Calculated properties

| formula | symmetry | functional | formation enthalpy [eV/atom] |
|---|---|---|---|
| CaAgAsO4 | Cmcm | hybrid DFT (HSE06) | -1.74 |
| orthorhombic MgScPd$_{2}$ | Cmmm | PET-MAD-S 1.6 (machine-learned potential) | -0.83 |